Calculated properties

r2SCAN+rVV10 with HSE06 band edges predicts that orthorhombic LaLuO3 (100) grown on tetragonal BaTiO3 (110) has a ΔE_v (LaLuO3 relative to BaTiO3) of -0.28 eV and a ΔE_c (LaLuO3 relative to BaTiO3) of 2.99 eV.